Calculations on PdMoO4 [C2/c, #15] with r2SCAN+U yield a unit cell volume of 389.0 Å³ and a number of atoms in the cell of 24.
With HSE06 hybrid DFT, we obtain for MnP-type PdSn a unit cell volume of 154.2 Å³ and a number of atoms in the cell of 8.
With DFT (PBE), we obtain for Ga4PAs3 [I-42m, #121] a unit cell volume (16 atoms) of 367.5 Å³.
With CHGNet 0.3.0 (machine-learned potential), we obtain for monoclinic NaOH (remark: doubtful) a unit cell volume of 67.69 Å³ and a number of atoms in the cell of 6.
With SevenNet-0 (machine-learned potential), we obtain for W3MoO12 [P4, #75] a unit cell volume (16 atoms) of 230.6 Å³.
Calculations on cubic Pb2ScNbO6 [Fm-3m] with r2SCAN meta-GGA yield a unit cell volume (40 atoms) of 539.5 Å³.
Calculations on As2O2S [Pmn21, #31] with rev-vdW-DF2 yield a unit cell volume (10 atoms) of 186.6 Å³.
With DFT (PBE), we obtain for HfIrAs [P63mc] a unit cell volume of 106.7 Å³, a number of formula units Z of 2 and a volume per atom of 17.79 Å³.
Calculations on Ge4Te5 [P-3m1, #164] with r2SCAN meta-GGA yield a unit cell volume of 262.1 Å³ and a number of atoms in the cell of 9.
Calculations on HfSTe [P3m1, #156] with DFT-LDA yield a unit cell volume of 72.95 Å³ and a number of atoms in the cell of 3.
Calculations on Ir8Pt [I4/mmm, #139] with HSE06 hybrid DFT yield a unit cell volume of 253.9 Å³, a number of atoms in the cell of 18 and a volume per atom of 14.11 Å³.
Calculations on ZnIn3PTe4 [P1, #1] with PET-MAD-S 1.6 (machine-learned potential) yield a unit cell volume of 287.9 Å³ and a number of formula units Z of 1.